Simulation summary

Formula & Symmetry & Functional & Real permittivity ε′ at 633 nm & Imaginary relative permittivity (2nk) at 633 nm \\
\hline
NbRhPt3 & Cmcm & r²SCAN & 6.5 & 40 \\
La-Mg-Zn-In compound LaMg$_2$Zn$_2$In$_2$ & R$\bar{3}$m, rhombohedral & r²SCAN & 1.1 & 28 \\
Y-Pt-Ag compound Y$_2$PtAg & Pmc2$_1$, orthorhombic & r²SCAN & -4.5 & 12 \\
thallium copper telluride TlCuTe & P$\bar{6}$m2, hexagonal & r²SCAN+rVV10 & 17 & 2.8 \\
yttrium nickel phosphide Y$_{12}$Ni$_6$P & Im$\bar{3}$, cubic & r²SCAN & 3.5 & 17 \\
Y5CuAl4 & P4/mmm & r²SCAN & 0.64 & 29 \\
Zr-Zn-Ga compound Zr$_5$Zn$_4$Ga & P4/mmm, tetragonal & r²SCAN & 6.5 & 27 \\
Ti-Ag-Zn compound TiAgZn$_4$ & P4/mmm, tetragonal & r²SCAN & 0.28 & 23 \\
Ta2BSb & P63/mmc & r²SCAN & -2.8 & 20 \\
Mg-Au-Ga compound Mg$_2$Au$_8$Ga & Immm, orthorhombic & r²SCAN & -16 & 14 \\
Ba-Tl-In compound Ba$_2$TlIn & Amm2, orthorhombic & r²SCAN & 0.28 & 21 \\
Cu-Ga-Al compound Cu$_5$Ga$_2$Al & I4/mmm, tetragonal & r²SCAN & -12 & 19 \\
U2PH2S & P-3m1 & r²SCAN & 7.6 & 3.4 \\
barium strontium yttrium oxide Ba$_2$SrYO$_4$ & P2/m, monoclinic & r²SCAN & 0.68 & 0.76 \\
Mg-Rh-Bi compound Mg$_3$Rh$_4$Bi & R$\bar{3}$m, rhombohedral & r²SCAN & -0.59 & 20 \\
Co-Mn-In compound Co$_2$MnIn & P4/mmm, tetragonal & r²SCAN & 4.7 & 15 \\